Computed values

CdZn₄Te₄S (Imm2, No. 44), v_Zn center, site 4d at 0 0.2 0.05 / r²SCAN+rVV10 with HSE06 band edges (remark: further charges may be stable) / unpaired electrons (charge +2) 0.00 / unpaired electrons (charge 0) 0.00 / unpaired electrons (charge -1) 1 / unpaired electrons (charge -2) 0.00
zinc-blende ZnSe (F-43m), Zr on Zn's site / r²SCAN with HSE06 band edges (remark: further charges may be stable) / unpaired electrons (charge +2) 0.00 / unpaired electrons (charge +1) 1 / unpaired electrons (charge 0) 2
ordered Cd₀.₅Zn₀.₅Se (P-4m2, No. 115), Se_Zn center / r²SCAN+rVV10 with HSE06 band edges (remark: further charges may be stable) / unpaired electrons (charge +2) 0.00 / unpaired electrons (charge +1) 1 / unpaired electrons (charge 0) 0.00 / unpaired electrons (charge -2) 0.00
InAlP2 (P-4m2), P on In's site / r²SCAN with HSE06 band edges / unpaired electrons (charge +2) 0.00 / unpaired electrons (charge +1) 1 / unpaired electrons (charge 0) 0.00 / unpaired electrons (charge -1) 1 / unpaired electrons (charge -2) 0.00
BaGeTeO₆ (P312, No. 149), v_O center / r²SCAN with HSE06 band edges (remark: further charges may be stable) / unpaired electrons (charge +2) 0.00 / unpaired electrons (charge +1) 1 / unpaired electrons (charge 0) 0.00
ordered Sc₀.₅Al₀.₅N (Pmc2₁, No. 26), Alᵢ center / r²SCAN with HSE06 band edges (remark: further charges may be stable) / unpaired electrons (charge +3) 0.00 / unpaired electrons (charge +2) 1
Mg4SnSe6 (Cc), V on Sn's site / r²SCAN+rVV10 with HSE06 band edges / unpaired electrons (charge +1) 0.00 / unpaired electrons (charge 0) 1 / unpaired electrons (charge -1) 2
SrCuInS3 (P21/m), Mg on Cu's site / r²SCAN with HSE06 band edges (remark: further charges may be stable) / unpaired electrons (charge +1) 0.00 / unpaired electrons (charge 0) 1